Computed values

According to HSE, Na3Tl3SnO8 (sodium thallium tin oxide) in R-3m has a calculated VBM–CBM gap of 2.2 eV. According to r2SCAN+rVV10, NiFeSe2 (nickel iron selenide) in P-4m2 has an E_exfol of 24.7 meV Å⁻², a per-atom exfoliation energy of 86 meV per atom, a N(EF) of the monolayer of 0.72 per eV per atom, a work function W of the 2D sheet of 5.15 eV and a net magnetic moment of the monolayer of 0.86 μB per formula unit. At the r2SCAN+rVV10 level, intermetallic Zr3Ag(221) in Pm-3m shows a specific surface energy of 1.9 J m⁻². According to r²SCAN, intermetallic NpBe13 in Fm-3c has a formation energy from the elements of -0.2 eV per atom. According to r2SCAN with HSE06 band edges, Li substituting for Sr in B1 Ca1 N3 Sr2 in P4/mmm (in the growth limit that most favours this defect) (remark: further charges may be stable) has a ΔEf(q = 0) with the Fermi energy at the VBM of 1.57 eV and a ΔEf(q = -1) with the Fermi energy at the VBM of 1.83 eV. At the HSE level, BiIn2Te4 (bismuth indium telluride) in I4/m shows a calculated VBM–CBM gap of 0.9 eV. According to r2SCAN+rVV10, Np3 Rb4 Sb1 Te8 in R-3m has a VBM-referenced center of mass of the occupied Sb 5s partial DOS of -9.00 eV, a number of electrons in occupied 5p states per Sb atom of 2.5, a number of electrons in occupied 5s states per Te atom of 1.7, a VBM-referenced center of mass of the occupied Te 5s partial DOS of -10.71 eV, a number of electrons in occupied 5p states per Te atom of 4.7 and a VBM-referenced center of mass of the occupied Te 5p partial DOS of -2.23 eV. At the the study of a defect in HSE06 (on r2SCAN+rVV10's structures) level, a N monovacancy in Al3 H3 N4 in P21 shows a HSE06 donor ionization energy of 1.42 eV, a defect acceptor ionization energy EA − EV calculated with HSE06 of 3.48 eV and a HSE06-calculated depth of the deepest anion vacancy defect level, measured from the nearer of the VBM and CBM of 1.42 eV. At the r2SCAN+U level, ScSnMoO6 (scandium tin molybdenum oxide) in P42nm shows an E above hull of 28 meV per atom, a theoretical density of 5.57 g cm⁻³ and a spin-orbit-corrected formation energy per atom of -2.507 eV per atom. At the r²SCAN level, S3 Sb1 Sr1 in Pnma shows an ε2^inter(0.5 eV) of 16, an ε2^inter(0.75 eV) of 12, an ε2^inter(1 eV) of 4.9, an ε2^inter(1.25 eV) of 1.8, an ε2^inter(1.5 eV) of 5.0 and an ε2^inter(2 eV) of 6.9. According to r²SCAN, Al1 Cu1 S1 Se1(101) in I212121 (Cu-terminated, with Se beneath, from the bulk band edges) has a surface electron affinity χ of 3.5 eV. At the r²SCAN level, intermetallic Ti2Co2In in Immm shows a number of electrons in occupied 5p states per In atom of 2.8 and a band center ε_5p − EF of occupied In states of -3.22 eV. At the PET-OMAD-S (machine-learned potential) level, Al6 As5 N1 in P31m shows a speed of sound (longitudinal, polycrystalline) of 5.967 km s⁻¹, a polycrystalline shear wave velocity of 3.309 km s⁻¹ and a θD from the mean sound velocity of 403.4 K. At the r2SCAN+rVV10 level, Au1 Se1 Sr1 Te2 Y1 in Cmcm shows an electron mass parallel to the a-axis of 0.40 mₑ, an effective electron mass in the c direction of 0.98 mₑ and a me* along b of 1.4 mₑ. According to r²SCAN, AlNbO4 (aluminum niobium oxide) in Pbcn has an elastic constant C11 of 388 GPa, an elastic constant C12 of 176 GPa, an elastic constant C13 of 181 GPa, an elastic constant C22 of 413 GPa, an elastic constant C23 of 164 GPa and an elastic constant C33 of 400 GPa. At the r²SCAN level, CaRh3ZnSi (calcium rhodium zinc silicide) in P-6m2 shows a PDOS(EF) of calcium 3d orbitals per eV per atom of Ca of 0.17, a PDOS(EF) of rhodium 4d orbitals per eV per atom of Rh of 0.49, a PDOS(EF) of zinc 3d orbitals per eV per atom of Zn of 0.017 and a PDOS(EF) of silicon 3p orbitals per eV per atom of Si of 0.29.